First-principles data

[G₀W₀@HSE06 with spin-orbit coupling] HgNaAs in P2₁/m, monoclinic: E_inv (G0W0, negative for inverted bands) = 2.27 eV, classification margin from one-shot GW = 2.27 eV, lasting inversion energy from one-shot GW = 2.27 eV